DFT results

When substitutional niobium on the molybdenum site in A15 PtMo3 (substituted fraction x = 1/24) is calculated with PBEsol, the density of states within about 0.4 eV of the Fermi energy is 0.990 states/eV per atom.